DFT results

orthorhombic Al4InS7 (No. 31) by HSE06 => highest In on-site moment magnitude within atom-centered spheres 0.22 μ_B